DFT results

PbSi2CGe2 (space group P3m1) was studied in DFT (PBE) (remark: doubtful: the cells may differ in a second way, such as a distortion that only some of them made, so their differences needn't come from the stated change), where its cell volume (6 atoms) equals 115.6 Å³ and its volume per atom equals 19.27 Å³.

PdPtH6 (space group R-3) was studied in DFT (PBEsol), where its unit cell volume (hexagonal axes) equals 194.1 Å³ and its number of atoms in the cell equals 24.

GeI3 (space group R-3) was studied in PBEsol+D3, where its unit cell volume (hexagonal axes) equals 928.6 Å³ and its number of formula units Z equals 6.

orthorhombic ZrAu4O4 (space group Immm) was studied in r2SCAN meta-GGA, where its unit cell volume equals 287.1 Å³ and its number of atoms in the cell equals 18.

rhombohedral TmRbO2 (space group R-3m) was studied in DFT (PBEsol), where its cell volume (hexagonal axes, Z = 3) equals 195.1 Å³.

Within OFR2, hexagonal InNi2Al (space group P63/mmc) is found to have a unit cell volume (8 atoms) of 112.1 Å³ and a volume per atom of 14.01 Å³.

Within optB86b-vdW, rhombohedral B6P (boron subphosphide) (space group R-3m) is found to have a unit-cell volume (hexagonal axes, Z = 6) of 368.3 Å³.

rhombohedral InHgPSe (space group R3m) was studied in r2SCAN meta-GGA, where its volume of the conventional unit cell (hexagonal axes, Z = 3) equals 328.3 Å³.

Within PET-MAD-S 1.6 (machine-learned potential), orthorhombic SnAu2Te3 (space group Cmc21) is found to have a unit-cell volume of 784.4 Å³ and a number of formula units Z of 4.

Within r2SCAN meta-GGA, SrAg2SiTe3Se (space group P1) is found to have a unit-cell volume (8 atoms) of 237.1 Å³.

rock-salt cesium hydride was studied in r2SCAN meta-GGA, where its unit-cell volume (8 atoms) equals 260.2 Å³.

Within DFT (PBEsol), tetragonal NbTiSr2O6 (space group I4/m) is found to have a cell volume of 246.6 Å³ and a number of formula units Z of 2.

Within HSE06 hybrid DFT, tetragonal HfCa4Ba2O8 (space group I4/mmm) is found to have a unit cell volume of 508.7 Å³ and a number of formula units Z of 2.

Within HISS, orthorhombic MnZn2PN4 (space group Amm2) is found to have a volume of the unit cell (Z = 2) of 169.0 Å³.

Within PET-OMAD-S+D3(BJ) (machine-learned potential), tetragonal GaIn2N3 (space group P-4m2) is found to have a volume of the unit cell (12 atoms) of 165.4 Å³.

Rb2Pb2Se3 (space group I213) was studied in r²SCAN+rVV10, where its cell volume equals 1075 Å³ and its number of formula units Z equals 4.

Within DFT (PBE), CuScO2 (space group P-6m2) is found to have a unit cell volume (Z = 1) of 50.20 Å³.

orthorhombic BN (boron nitride) (space group Fmm2) was studied in rev-vdW-DF2, where its unit cell volume equals 71.58 Å³ and its number of atoms in the cell equals 8.

Within r2SCAN meta-GGA, tetragonal InRhPt2 (space group P4/mmm) is found to have a unit-cell volume (4 atoms) of 63.24 Å³.

monoclinic Bi2Sc6SbS3 (space group C2/m) was studied in r2SCAN meta-GGA, where its unit cell volume equals 521.3 Å³ and its number of atoms in the cell equals 24.

rhombohedral LuNaTe2 (space group R-3m) was studied in r²SCAN+D3(BJ)-ATM+SOC, where its unit-cell volume (hexagonal axes, 12 atoms) equals 359.8 Å³.

Within DFT (PBEsol), rhombohedral Ir3Sc4 (space group R-3m) is found to have a unit-cell volume (hexagonal axes) of 381.6 Å³ and a number of atoms in the cell of 21.

tetragonal Ga2InAs3 (space group I-4m2) was studied in PBE+D3(BJ), where its conventional cell volume (Z = 2) equals 299.3 Å³ and its volume per atom equals 24.94 Å³.

Within PET-OMAD-S (machine-learned potential), rhombohedral InBP2 (space group R3m) is found to have a unit cell volume (hexagonal axes, Z = 3) of 213.0 Å³.

tetragonal Au2RuTi (space group P4/mmm) was studied in HSE06 hybrid DFT, where its cell volume V (4 atoms) equals 62.05 Å³.

Within r²SCAN+rVV10, monoclinic CsTaP2O8 (space group P21/m) is found to have a volume of the conventional unit cell of 402.5 Å³ and a number of formula units Z of 2.

tetragonal InScY2N4 (space group P4/mmm) was studied in PET-MAD-S 1.6 (machine-learned potential), where its volume of the unit cell equals 107.5 Å³, its number of atoms in the cell equals 8 and its volume per atom equals 13.44 Å³.

Within rev-vdW-DF2, monoclinic C2H2Cl2 (space group P21/c) is found to have a unit cell volume (Z = 2) of 192.2 Å³.

Within DFT-LDA, MgHgCl2Br2 (space group Cm) is found to have a unit cell volume of 292.4 Å³ and a number of formula units Z of 2.

Within PET-MAD-S 1.6 (machine-learned potential), trigonal GaAgSeTe (space group P3m1) is found to have a unit cell volume of 113.1 Å³, a number of atoms in the cell of 4 and a volume per atom of 28.28 Å³.

Na2CdPuS4 (space group P2/m) was studied in r2SCAN meta-GGA, where its cell volume equals 177.6 Å³ and its number of atoms in the cell equals 8.

Zr2CoNiBi2 (space group P-4m2) was studied in DFT (PBEsol), where its volume of the unit cell (Z = 1) equals 117.1 Å³ and its volume per atom equals 19.52 Å³.